BaS2Zn (space group Pnma, No. 62) by r2SCAN+rVV10 → C11 72.1 GPa, C12 26.3 GPa, C13 40.8 GPa, C22 119 GPa, C23 48.2 GPa, C33 96.8 GPa